Calculated properties

crystal & space group & method & result \\
\hline
Rb5Na7Lu4F24 & P21 & r²SCAN & electronic dielectric constant 2.03; lowest zone-center optical phonon frequency 18 1/cm; highest Γ-point phonon frequency including LO–TO splitting 527 1/cm \\
LiLaS2 & R-3m & r²SCAN & electronic dielectric constant 5.40 \\
B$_{12}$C$_{2}$LiNa & Pm & r²SCAN & electronic dielectric constant 6.99; lowest zone-center optical phonon frequency 183 1/cm; highest Γ-point phonon frequency including LO–TO splitting 1484 1/cm \\
Na3YF6 & R3 & r²SCAN & electronic dielectric constant 1.91; lowest zone-center optical phonon frequency 135 1/cm; highest Γ-point phonon frequency including LO–TO splitting 493 1/cm \\
CI$_{3}$MgNS & Pmn2$_{1}$ & r²SCAN & electronic dielectric constant 4.64 \\
Ba$_{3}$Nb$_{2}$O$_{9}$Zn & P-3m1 & r²SCAN & electronic dielectric constant 4.72; lowest zone-center optical phonon frequency 96 1/cm; highest Γ-point phonon frequency including LO–TO splitting 787 1/cm; mean polar phonon frequency 146 1/cm \\
H$_{3}$LaO$_{3}$ & C2/m & HSE06 & electronic dielectric constant 3.09; lowest zone-center optical phonon frequency -820 1/cm; highest Γ-point phonon frequency including LO–TO splitting 3854 1/cm \\
AgGaSe$_{4}$Sn & I-4 & r²SCAN & electronic dielectric constant 7.67 \\
BMgNaO$_{3}$ & C2/m & r²SCAN & electronic dielectric constant 2.28 \\
Bi$_{2}$PbPo$_{2}$S$_{2}$ & R-3m & r²SCAN & electronic dielectric constant 20.37 \\
Br$_{2}$IRb & P2$_{1}$/m & r²SCAN & electronic dielectric constant 3.95 \\
O$_{14}$P$_{5}$Y & C2/c & r²SCAN & electronic dielectric constant 2.56; lowest zone-center optical phonon frequency 54 1/cm; highest Γ-point phonon frequency including LO–TO splitting 1401 1/cm \\
tetragonal zircon BiVO4 & I41/amd & r²SCAN & electronic dielectric constant 5.34; lowest zone-center optical phonon frequency 65 1/cm; highest Γ-point phonon frequency including LO–TO splitting 928 1/cm \\
rubidium lithium chloride RbLiCl2 & Cmcm, orthorhombic & r²SCAN & electronic dielectric constant 2.38; lowest zone-center optical phonon frequency 26 1/cm; highest Γ-point phonon frequency including LO–TO splitting 412 1/cm; mean polar phonon frequency 32 1/cm \\
K$_{2}$N$_{4}$O$_{3}$ & Amm2 & r²SCAN & electronic dielectric constant 2.30; lowest zone-center optical phonon frequency -74 1/cm; highest Γ-point phonon frequency including LO–TO splitting 2189 1/cm \\
S$_{4}$Sb$_{2}$Sr & R-3m & r²SCAN & electronic dielectric constant 9.70 \\